First-principles data

LaPdAuSn2 (space group P4/nmm) by r2SCAN → volume of the unit cell 234.4 Å³, number of atoms in the cell 10, volume per atom 23.44 Å³